Simulation summary

We ran HSE06 on α-cadmium metaphosphate and found that its calculated smallest direct gap is 6.06 eV and its calculated Eg (with SOC) is 6.06 eV. When C14H14BrF3O2 (space group P-1) is calculated with HSE06, the calculated smallest direct gap is 4.82 eV and the calculated Eg (with SOC) is 4.78 eV. We ran HSE06 on LiSiAsTe (space group Pca2_1, orthorhombic) and found that its calculated smallest direct gap is 2.31 eV and its calculated Eg (with SOC) is 1.81 eV. We ran HSE06 on PuO(OH) (space group P2_1/m, monoclinic) and found that its calculated smallest direct gap is 2.91 eV.